melilite-type V$_2$CoK$_2$O$_7$ by r2SCAN+U and HSE06 => ω$_{LO}$,max 987 cm^-1
monoclinic SnBa$_2$F$_8$ in #12 by r²SCAN => ω$_{LO}$,max 635 cm^-1
triclinic GaYBa$_2$S$_5$ in #2 by r2SCAN and r2SCAN+rVV10 => ω$_{LO}$,max 392 cm^-1
rhombohedral BaZrB$_2$O$_6$ in #167 by r²SCAN => ω$_{LO}$,max 1400 cm^-1
rocksalt CdS in #225 by r²SCAN => ω$_{LO}$,max 268 cm^-1; vs lab value: CdS (wurtzite, P63mc): zone-centre LO phonon = 306 cm⁻¹
ZrCuSiAs-type MnLaAsO by r2SCAN and HSE06 => ω$_{LO}$,max 531 cm^-1
cubic V$_4$SiSe$_4$S$_4$ in #216 by r2SCAN+U and PBEsol+U => ω$_{LO}$,max 420 cm^-1
monoclinic Mg$_2$Si$_2$AsP$_3$ in #5 by r²SCAN => ω$_{LO}$,max 508 cm^-1